D019 Ti3Al; DFT (r2SCAN); principal EFG component Vzz at the Ti site: -2.08 ×10²¹ V/m²; Ti-site field-gradient asymmetry parameter: 0.00; unsigned quadrupole coupling constant (QCC) of Ti: 12.4 MHz; highest-frequency Ti NQR line: 2.66 MHz; principal EFG component Vzz at the Al site: -0.01 ×10²¹ V/m²
LaIr2GaSi (I4mm); DFT (r2SCAN); principal EFG component Vzz at the La site: -13.2 ×10²¹ V/m²; La-site field-gradient asymmetry parameter: 0.00; unsigned quadrupole coupling constant (QCC) of La: 66.0 MHz; highest-frequency La NQR line: 14.1 MHz; principal EFG component Vzz at the Ga site: 1.30 ×10²¹ V/m²; Ga-site field-gradient asymmetry parameter: 0.00